zinc-blende CdTe (F-43m), Na on Cd's site next to Na on Cd's site by HSE06 (remark: a lower state of Na_Cd–Na_Cd(0) may be missing) → complex binding energy for EF at the VBM (positive if bound) 0.90 eV, complex binding energy for neutral pair from neutral constituents (positive if bound) 0.90 eV
α-quartz silica, Mg–Na complex (Mg_{Si}–Na_{i}) by HSE06 (remark: the host may rearrange around Mg_Si(0)) → complex binding energy for neutral pair from neutral constituents (positive if bound) 6.85 eV
4H-silicon carbide, P–Sc complex (P_{Si}–Sc_{Si}) by HSE06 → complex binding energy for P_{Si}^+ + Sc_{Si}^0 → (P_{Si}–Sc_{Si})^+ (positive if bound) 0.21 eV, complex binding energy for P_{Si}^+ + Sc_{Si}^- → (P_{Si}–Sc_{Si})^0 (positive if bound) 0.52 eV
rutile (titanium dioxide), Al–Ga complex (Al_{Ti}–Ga_{Ti}) by HSE06 (remark: sensitive to the host's soft mode; the host may rearrange around Al_Ti–Ga_Ti(+1)) → complex binding energy for Fermi level at the host's own trapped hole's level (positive if bound) 0.56 eV
α-alumina, Ca–F complex (Ca_{Al}–F_{O}) by r2SCAN → complex binding energy for Ca_{Al}^+ + F_{O}^+ → (Ca_{Al}–F_{O})^2+ (positive if bound) 0.24 eV, complex binding energy for Ca_{Al}^0 + F_{O}^+ → (Ca_{Al}–F_{O})^+ (positive if bound) 0.59 eV, complex binding energy for Ca_{Al}^- + F_{O}^+ → (Ca_{Al}–F_{O})^0 (positive if bound) 0.92 eV, complex binding energy for Ca_{Al}^- + F_{O}^- → (Ca_{Al}–F_{O})^2- (positive if bound) 0.71 eV
m-hafnium oxide, Ba–Mg complex (Ba_{Hf}–Mg_{Hf}) by HSE06 → complex binding energy for EF at midgap (positive if bound) -0.31 eV, complex binding energy for EF at the CBM (positive if bound) -0.31 eV
α-quartz GeO2 (P3121), F on O's site next to a vacancy of Ge by r2SCAN (remark: F_O–v_Ge can rearrange into a lower defect; v_Ge can rearrange into a lower defect) → complex binding energy for F_{O}^+ + V_{Ge}^- → (F_{O}–V_{Ge})^0 (positive if bound) 3.26 eV, complex binding energy for F_{O}^+ + V_{Ge}^2- → (F_{O}–V_{Ge})^- (positive if bound) 3.56 eV
hexagonal lanthanum oxide (P-3m1), Zr–vacancy complex (Zr_{La}–V_{La}) by HSE06 (remark: the host may rearrange around Zr_La–v_La(-4); Zr_La–v_La(-4) may not be converged) → complex binding energy for Zr_{La}^- + V_{La}^3- → (Zr_{La}–V_{La})^4- (positive if bound) 0.04 eV